| crystal | space group | theory | result |
|---|---|---|---|
| Rb2PaI2Br4 | I4/mmm | r2SCAN+rVV10 | occupied I 5p band center relative to the valence band maximum -2.90 eV; number of electrons in occupied 4p states per Br atom 5.4; occupied Br 4p band center relative to the valence band maximum -3.49 eV |
| HgInTeI | P3m1 | r2SCAN+rVV10 | occupied Te 5s band center relative to the valence band maximum -10.93 eV; number of electrons in occupied 5p states per Te atom 4.3; occupied Te 5p band center relative to the valence band maximum -2.41 eV; number of electrons in occupied 5p states per I atom 5.5; occupied I 5p band center relative to the valence band maximum -2.33 eV |